Computed values

At the HSE06 level, NaTl₅I₆ (C2/m) shows a calculated min. direct gap of 2.97 eV, a calculated E_g (with SOC) of 2.52 eV and a calculated minimum direct band gap with spin-orbit coupling of 2.61 eV. According to HSE06, MgCdZn₂Te₄ (I4̄2m) has a calculated min. direct gap of 2.24 eV.